Computed values

Mo2WTaP4 (Amm2, orthorhombic) by GGA-PBEsol → volume of the unit cell 232.1 Å³, number of formula units Z 2, volume per atom 14.51 Å³
ZnMgO2 (C2/m, monoclinic) by GGA-PBEsol → volume of the unit cell (16 atoms) 152.5 Å³